Computed values

With r2SCAN meta-GGA, we obtain for tetragonal Ga3Ni4Ca2Si (P-4m2) a unit cell volume of 160.4 Å³ and a number of formula units Z of 1.